Q: What does r²SCAN give for AgGa2Sr2 (Amm2)?
A: The Sr-4d N(E_F) per eV per Sr atom is 0.39, the Ag-4d N(E_F) per eV per Ag atom is 0.047, the Ga-4s N(E_F) per eV per Ga atom is 0.031 and the Ga-4p N(E_F) per eV per Ga atom is 0.65.

Q: What does HSE06 give for an As_i center in chalcopyrite As2GaIn?
A: The (+1/0) level relative to the valence band maximum is 0.86 eV and the (+1/0) level's depth below the conduction band minimum is 0.00 eV.

Q: What does GGA-PBEsol give for AlCoRhZn(110) (F-43m) (slab thickness = 8.2 Å)?
A: The work function φ is 4.81 eV.

Q: What does r²SCAN give for Ba3AlN3 (P63/m)?
A: The avg. Bader charge (Ba) is 1.34 e, the avg. Bader charge (Al) is 2.26 e and the avg. Bader charge (N) is -2.09 e.

Task: estimate the Boltzmann equation in r2SCAN+U result for O4RhW (Cmmm) (temperature: 300) (remark: without scattering by spins).
Answer: isotropically averaged lattice contribution to the thermal conductivity at 300 K (DFT+U, r2SCAN functional) 42.8 W/(m·K), lowest directional κ_L at 300 K (r2SCAN+U, phonon BTE) 23.79 W/(m·K) and κ_lat anisotropy ratio (max/min) at 300 K from BTE calculations using r2SCAN with a Hubbard U correction 3.14

Task: estimate the GGA-PBEsol result for Ag4GeO6Si (Cm).
Answer: ΔE_f -1.03 eV per atom

Task: estimate the r2SCAN+rVV10 on a learned potential's paths result for vacancy-mediated Zn self-diffusion in Se3TeZn4 (P-43m) (ion charge: 2, path: the easiest).
Answer: diffusion energy barrier 1.05 eV

Task: estimate the r²SCAN result for BiO2Tl (I-4).
Answer: calculated E_g 2.14 eV

Q: What does HSE06 give for the (Pt_Si + Sn_Si) complex in diamond cubic Si (Fd-3m)?
A: The complex binding energy for Fermi level at the valence band maximum (positive means attraction) is 0.24 eV, the complex binding energy for Fermi level in the middle of the gap (positive means attraction) is 0.25 eV, the complex binding energy for Fermi level at the conduction band minimum (positive means attraction) is 0.11 eV and the complex binding energy for neutral defects (positive means attraction) is 0.25 eV.

Task: estimate the r2SCAN+rVV10 result for the Pm-3m TmAu(111)/P6_3/mmc BaAgSb(0001) interface.
Answer: minimum interfacial distance 3.13 Å and interface dipole Δ 1.45 eV

Task: estimate the r²SCAN result for BCu2Mg2Pd4 (I4/mmm).
Answer: bulk modulus B 143 GPa

Q: What does r2SCAN+rVV10 with HSE06 band edges give for Amm2 BaTiO3(010) on P-3m1 SrMg2As2(0001)?
A: The valence-band offset (BaTiO3 minus SrMg2As2) is -3.31 eV and the conduction-band offset (BaTiO3 minus SrMg2As2) is -1.65 eV.